DFT results

Compound & Space group & Method & Vibrational entropy at 50 K [J/(mol K)] & Vibrational entropy at 100 K [J/(mol K)] & Vibrational entropy at 200 K [J/(mol K)] & Vibrational entropy at 298 K [J/(mol K)] & Vibrational entropy at 600 K [J/(mol K)] & Vibrational entropy at 1000 K [J/(mol K)] \\
\hline
NaP4N7 & C2/c & r2SCAN meta-GGA & 4 & 24 & 80 & 137 & 283 & 418 \\